monoclinic La₄IrSe₂S (P2/m) by r2SCAN+rVV10 -> calculated VBM–CBM gap 0.00 eV
hexagonal NbRhNi (P6₃/mmc) by WC -> calculated VBM–CBM gap 0.00 eV
orthorhombic manganese orthostannate (Pbam) by HSE06 -> calculated VBM–CBM gap 1.97 eV
monoclinic NiPtO₃ (P2₁/c) by HSE06 -> calculated VBM–CBM gap 3.09 eV
monoclinic AgBiAuTe₃ (P2₁/m) by r2SCAN+rVV10 -> calculated VBM–CBM gap 0.00 eV
hexagonal In₄Se₃S (P6₃mc) by GW (G0W0 from r2SCAN) -> calculated VBM–CBM gap 1.52 eV
FeGaO4 (P21/c), on the lattice of RuGaO4 by HSE06 -> calculated VBM–CBM gap 0.00 eV
monoclinic CuAlAs₄ (Pc) by HSE06 -> calculated VBM–CBM gap 1.15 eV